Calculated properties

According to DFT-r2SCAN, the (105) surface of Ba3Gd2O7 [I4/mmm] (ending in BaGd2O2 over Ba) has a vacuum work function of 3.75 eV. According to DFT-r2SCAN, a Cd5Au2Ca(103) slab [Immm] has a vacuum work function of 3.87 eV. At the r2SCAN+rVV10 level, the (001) surface of Ba2ScRuAsO3 [P4/nmm] shows a vacuum work function of 1.89 eV. At the DFT-PBEsol level, a slab model of the (001) surface of In4Ni4Ca3 (approximately 8 Å thick, indexed in the ordered unit cell, with Zn on the outermost In sites) shows a vacuum work function of 3.95 eV. At the DFT-PBEsol level, the (10-10) surface of hR24-WB3 [R-3m] (4.5 Å film) shows a vacuum work function of 5.43 eV. According to DFT-r2SCAN, a Cu2MgLa(0001) slab [P6_3/mmc] (top layer La, then Cu) has a vacuum work function of 2.42 eV. According to DFT-r2SCAN, a ZnTi6Sb(210) slab [Pm-3] has a vacuum work function of 3.91 eV. At the DFT-r2SCAN level, a Re2MoN(0001) slab [P-6m2] shows a vacuum work function of 5.76 eV. At the HISS level, a slab model of the (10-10) surface of GaMo2C (thickness of about 8 Å, with substitution of the outermost Ga by In) shows a vacuum work function of 4.31 eV. According to vdW-DF2, a Ni2CoMoSi5(100) slab [I-4m2] (slab thickness = 3.8 Å) has a vacuum work function of 4.76 eV. According to r2SCAN+SOC, an In3PdRu2Sc3(10-10) slab [P-62m] (slab thickness = 13.2 Å) has a vacuum work function of 3.82 eV. At the DFT-r2SCAN level, the (211) surface of Ni2B [I4/mcm] (ending in B over Ni) shows a vacuum work function of 5.23 eV. According to r2SCAN+rVV10, the (210) surface of CsCl-type LaZn [Pm-3m] has a vacuum work function of 3.06 eV. According to DFT-r2SCAN, a Pt2B(120) slab [Pnnm] has a vacuum work function of 5.42 eV. At the DFT-r2SCAN level, a ZnMn3Nb3Si2(121) slab [Pnma] shows a vacuum work function of 4.35 eV. According to DFT-r2SCAN, a ReWTa2(211) slab [Fm-3m] has a vacuum work function of 4.14 eV.